Simulation summary

## monoclinic Be3 Cd3 S1 Se5 (Cm)
PBEsol results
volume: 22 Å^3/atom